r2SCAN+rVV10 run on RbCu3Cl4 (rubidium copper chloride) in R32 finished: crystal density = 3.88 g/cm^3, cohesive energy per atom = 3.32 eV/atom
DFT-PBE run on ScVNiAl intermetallic in F-43m finished: crystal density = 4.94 g/cm^3, formation energy ΔE_cp relative to the most competing phases = 208 meV/atom, cohesive energy per atom = 4.69 eV/atom, total density of states (TDOS) at E_F = 0.08 per eV per atom
DFT (r2SCAN) run on RhGaAl intermetallic in C2221 finished: crystal density = 7.06 g/cm^3, formation energy ΔE_cp relative to the most competing phases = 125 meV/atom, cohesive energy per atom = 4.61 eV/atom, total density of states (TDOS) at E_F = 0.25 per eV per atom
DFT (r2SCAN) run on LiCaCu2N2 (lithium calcium copper nitride) in P-4m2 finished: crystal density = 4.23 g/cm^3, formation energy ΔE_cp relative to the most competing phases = 120 meV/atom, cohesive energy per atom = 3.84 eV/atom, total density of states (TDOS) at E_F = 0.34 per eV per atom
DFT (r2SCAN) run on RbCuF4 (rubidium copper fluoride) in I4/mcm finished: crystal density = 3.64 g/cm^3, cohesive energy per atom = 3.50 eV/atom
DFT (r2SCAN) run on TaRu3C (tantalum ruthenium carbide) in Pm-3m finished: crystal density = 12.60 g/cm^3, formation energy ΔE_cp relative to the most competing phases = 205 meV/atom, total density of states (TDOS) at E_F = 0.64 per eV per atom
DFT (r2SCAN) run on NaCuZrS3 (sodium copper zirconium sulfide) in Cmcm finished: crystal density = 3.87 g/cm^3, cohesive energy per atom = 4.67 eV/atom
DFT (r2SCAN) run on Pd2As in Fm-3m finished: crystal density = 9.43 g/cm^3, formation energy ΔE_cp relative to the most competing phases = 50 meV/atom, cohesive energy per atom = 4.01 eV/atom, total density of states (TDOS) at E_F = 0.63 per eV per atom; vs experiment: Pd2As (α): density = 10.54 g/cm³ (X-ray density)
DFT (r2SCAN) run on BeSnP2 (beryllium tin phosphide) in I-42d finished: crystal density = 3.96 g/cm^3, formation energy ΔE_cp relative to the most competing phases = 4 meV/atom
r2SCAN+rVV10 run on KBaSb (potassium barium antimonide) in F-43m finished: crystal density = 3.60 g/cm^3, cohesive energy per atom = 2.94 eV/atom
DFT-PBE run on Sc3SiN in Pm-3m finished: crystal density = 3.59 g/cm^3, formation energy ΔE_cp relative to the most competing phases = 52 meV/atom, cohesive energy per atom = 5.56 eV/atom, total density of states (TDOS) at E_F = 0.58 per eV per atom
DFT (r2SCAN) run on ordered W0.5Mo0.5Se2 in Pmma finished: crystal density = 7.58 g/cm^3, formation energy ΔE_cp relative to the most competing phases = -2 meV/atom, cohesive energy per atom = 4.63 eV/atom
DFT (r2SCAN) run on V2F5 (vanadium fluoride) in C2/c finished: crystal density = 3.76 g/cm^3, cohesive energy per atom = 5.10 eV/atom
DFT (r2SCAN) run on CeMgOs2B8 (cerium magnesium osmium boride) in Amm2 finished: crystal density = 8.68 g/cm^3, formation energy ΔE_cp relative to the most competing phases = 52 meV/atom, cohesive energy per atom = 6.33 eV/atom, total density of states (TDOS) at E_F = 0.17 per eV per atom
optB86b-vdW run on CaAgBr3 (calcium silver bromide) in R-3 finished: crystal density = 4.42 g/cm^3, formation energy ΔE_cp relative to the most competing phases = 26 meV/atom
DFT (r2SCAN) run on CaNiMn2O5 (calcium nickel manganese oxide) in P21/m finished: crystal density = 5.09 g/cm^3, formation energy ΔE_cp relative to the most competing phases = 50 meV/atom, cohesive energy per atom = 5.19 eV/atom